tetragonal AlCu₄Ca₂Si₃ [P-4m2, No. 115]
functional: r2SCAN meta-GGA
plasma frequency: 5.77 eV
rms Fermi velocity: 7.71 ×10⁵ m/s
resistivity times mean free path: 11.7 ×10⁻¹⁶ Ω m²
lowest plasma frequency: 5.64 eV
highest plasma frequency: 5.83 eV
resistivity times mean free path along best axis: 10.9 ×10⁻¹⁶ Ω m²

orthorhombic Ga₄PtMg [Cmcm, No. 63]
functional: r2SCAN meta-GGA
plasma frequency: 5.41 eV
rms Fermi velocity: 8.56 ×10⁵ m/s
resistivity times mean free path: 15.2 ×10⁻¹⁶ Ω m²
lowest plasma frequency: 4.39 eV
highest plasma frequency: 6.38 eV
resistivity times mean free path along best axis: 11.5 ×10⁻¹⁶ Ω m²